Simulation summary

Formula & Space group & Case & Theory & Remark & FWHM at 300 K of the luminescence from electron capture by a centre of charge 0 [eV] \\
\hline
Ba4In2Te2Se5 & P4/mbm & Mg on In's site & r2SCAN+rVV10 with HSE06 band edges & further charges may be stable & 0.37 \\